DFT results

ordered Cd₀.₂Zn₀.₈Se₀.₂Te₀.₈ in R3m, -2.4% biaxial strain in the (10-10) plane; PET-MAD-S 1.6 (machine-learned potential); softest optical mode frequency at q = 0 (negative if unstable) 21.14 cm⁻¹
ZrVW₂ in P4/mmm, on the lattice of NbVW2; HSE12; softest optical mode frequency at q = 0 (negative if unstable) 72.87 cm⁻¹